First-principles data

* monoclinic ordered HfSe₀.₅S₂.₅ in Pm: r2SCAN+rVV10 conventional cell volume (8 atoms) 168.5 Å³
* rhombohedral Mo₃CP₂ in R32: DFT-r2SCAN cell volume V (hexagonal axes, Z = 3) 236.0 Å³
* MgMo2O7 in P21/c: DFT-r2SCAN unit cell volume (Z = 4) 633.2 Å³, volume per atom 15.83 Å³
* LaScGe in P4/nmm: DFT-r2SCAN cell volume V (6 atoms) 155.8 Å³
* Ca3SiSe in Imma: PET-OMAD-S+D3(BJ) (machine-learned potential) cell volume V (Z = 4) 573.7 Å³, volume per atom 28.68 Å³
* AlIn2NP2 in Pm: DFT-PBEsol volume of the conventional unit cell 235.4 Å³, number of atoms in the cell 12
* rutile-type MnF₂: optB88-vdW unit-cell volume (Z = 2) 79.08 Å³
* rhombohedral CoIr₄Al₅ in R3̄m: DFT-r2SCAN volume of the conventional unit cell (hexagonal axes) 394.5 Å³, number of atoms in the cell 30